DFT results

- SrPtBi3 (Pmn2_1, No. 31): r2SCAN+rVV10 energy above hull 97 meV/atom, cohesive energy 3.62 eV/atom, states at Fermi level 0.42 per eV per atom, unenhanced Sommerfeld coefficient 4.95 mJ/(mol K²), density 10.14 g/cm³, formation energy with spin-orbit coupling -0.434 eV/atom
- RhPd6Cu (P4/mmm, No. 123): DFT-r2SCAN energy above hull 34 meV/atom, cohesive energy 4.24 eV/atom, states at Fermi level 0.96 per eV per atom, unenhanced Sommerfeld coefficient 18.08 mJ/(mol K²), density 11.54 g/cm³
- La2Ni3AlSn4 (P-4m2, No. 115): DFT-r2SCAN energy above hull 126 meV/atom, cohesive energy 4.41 eV/atom, states at Fermi level 0.43 per eV per atom, unenhanced Sommerfeld coefficient 10.1 mJ/(mol K²), density 7.54 g/cm³, formation energy with spin-orbit coupling -0.567 eV/atom
- TaNb2In (P4/mmm, No. 123): DFT-r2SCAN energy above hull 38 meV/atom, cohesive energy 5.84 eV/atom, states at Fermi level 0.51 per eV per atom, unenhanced Sommerfeld coefficient 4.76 mJ/(mol K²), density 10.74 g/cm³, formation energy with spin-orbit coupling -0.038 eV/atom
- Zr2MoCu (P4/mmm, No. 123): DFT-r2SCAN energy above hull 47 meV/atom, cohesive energy 5.32 eV/atom, states at Fermi level 0.83 per eV per atom, unenhanced Sommerfeld coefficient 7.80 mJ/(mol K²), density 7.89 g/cm³
- Mg4GaSn4 (I4/mmm, No. 139): DFT-r2SCAN energy above hull 172 meV/atom, cohesive energy 2.53 eV/atom, states at Fermi level 0.43 per eV per atom, unenhanced Sommerfeld coefficient 9.00 mJ/(mol K²), density 5.13 g/cm³, formation energy with spin-orbit coupling -0.004 eV/atom
- TaNb6Zn (Pm-3, No. 200): DFT-r2SCAN energy above hull 39 meV/atom, cohesive energy 6.01 eV/atom, states at Fermi level 1.11 per eV per atom, unenhanced Sommerfeld coefficient 20.96 mJ/(mol K²), density 9.41 g/cm³, formation energy with spin-orbit coupling -0.012 eV/atom
- Sc5Rh6Zn (Immm): DFT-r2SCAN energy above hull 5 meV/atom, cohesive energy 5.52 eV/atom, states at Fermi level 0.27 per eV per atom, unenhanced Sommerfeld coefficient 7.7 mJ/(mol K²), density 7.89 g/cm³
- Cu5Au2Al2 (C2/m, No. 12): DFT-r2SCAN energy above hull 76 meV/atom, cohesive energy 3.86 eV/atom, states at Fermi level 0.28 per eV per atom, unenhanced Sommerfeld coefficient 6.03 mJ/(mol K²), density 10.24 g/cm³, formation energy with spin-orbit coupling -0.154 eV/atom
- Sc6Pd2Si (P-62m): DFT-r2SCAN energy above hull 92 meV/atom, cohesive energy 4.70 eV/atom, states at Fermi level 0.48 per eV per atom, unenhanced Sommerfeld coefficient 10.08 mJ/(mol K²), density 4.59 g/cm³
- V6WMo2 (Fmmm, No. 69): DFT-r2SCAN energy above hull 30 meV/atom, cohesive energy 5.31 eV/atom, states at Fermi level 1.05 per eV per atom, unenhanced Sommerfeld coefficient 22.32 mJ/(mol K²), density 8.93 g/cm³, formation energy with spin-orbit coupling -0.058 eV/atom
- Ti2WZn (Fm-3m, No. 225): DFT-r2SCAN energy above hull 78 meV/atom, cohesive energy 4.79 eV/atom, states at Fermi level 0.94 per eV per atom, unenhanced Sommerfeld coefficient 8.84 mJ/(mol K²), density 9.21 g/cm³, formation energy with spin-orbit coupling -0.070 eV/atom
- La2CuAu3Si4 (P-4m2, No. 115): DFT-r2SCAN energy above hull 43 meV/atom, cohesive energy 4.70 eV/atom, states at Fermi level 0.35 per eV per atom, unenhanced Sommerfeld coefficient 8.3 mJ/(mol K²), density 9.06 g/cm³, formation energy with spin-orbit coupling -0.664 eV/atom
- Ti6AuZn5 (Cmmm, No. 65): DFT-r2SCAN energy above hull 18 meV/atom, cohesive energy 3.54 eV/atom, states at Fermi level 0.49 per eV per atom, unenhanced Sommerfeld coefficient 13.9 mJ/(mol K²), density 7.19 g/cm³, formation energy with spin-orbit coupling -0.309 eV/atom
- AgNb2Se4 (P3m1, No. 156): r2SCAN+rVV10 energy above hull 38 meV/atom, cohesive energy 4.76 eV/atom, states at Fermi level 0.50 per eV per atom, unenhanced Sommerfeld coefficient 8.33 mJ/(mol K²), density 6.79 g/cm³
- RhPd3Si2 (Pmc2_1, No. 26): DFT-r2SCAN energy above hull 15 meV/atom, cohesive energy 5.22 eV/atom, states at Fermi level 0.24 per eV per atom, unenhanced Sommerfeld coefficient 3.36 mJ/(mol K²), density 9.54 g/cm³